[the bands' velocities (r2SCAN, with PBEsol's spin-orbit correction)] RbAuZn (P-3m1), spin-orbit: if heavy: Drude plasma frequency from r2SCAN, SOC-corrected where applicable = 3.93 eV